| compound | symmetry | theory | remark | result |
|---|---|---|---|---|
| BaSeF | P21/c | r2SCAN+rVV10 | - | volume of the conventional unit cell (Z = 4) 316.9 Å³ |
| Lu6FeGe2 | P-62m | r2SCAN | - | volume of the conventional unit cell 208.3 Å³; number of atoms in the cell 9; volume per atom 23.14 Å³ |
| BaB6 | Pm-3m | optB86b-vdW | - | volume of the conventional unit cell 77.28 Å³; number of formula units Z 1; volume per atom 11.04 Å³ |
| Zr4RuAlC2 | P-6m2 | MS1 | - | volume of the conventional unit cell (8 atoms) 131.9 Å³ |
| 1T-TiS2 | P-3m1 | GFN1-xTB (tight binding) | doubtful: it relaxed to a cell whose proportions differ from the given one's by over 8% | volume of the conventional unit cell (Z = 1) 51.95 Å³ |
| cubic perovskite SrCoO3 | Pm-3m | PBE | - | volume of the conventional unit cell (5 atoms) 56.19 Å³ |
| Ag3Ti | I4/mmm, No. 139 | r2SCAN | - | volume of the conventional unit cell (Z = 2) 136.2 Å³ |
| ordered Sn0.1Ge0.1Si0.8 | R3m, No. 160 | rev-vdW-DF2 | - | volume of the conventional unit cell (hexagonal axes, 30 atoms) 662.0 Å³ |
| BaCaHf2O6 | Amm2 | PBEsol | - | volume of the conventional unit cell 280.8 Å³; number of formula units Z 2 |
| Cu2AgPt | I-4m2, No. 119 | MACE-MPA-0 (machine-learned potential) | - | volume of the conventional unit cell (Z = 2) 115.7 Å³ |
| Sn2Hf6As | P-62m, No. 189 | HSEsol | - | volume of the conventional unit cell 184.5 Å³; number of atoms in the cell 9 |
| Hf3GeO8 | P4/mmm, No. 123 | r2SCAN | - | volume of the conventional unit cell (Z = 1) 124.9 Å³; volume per atom 10.41 Å³ |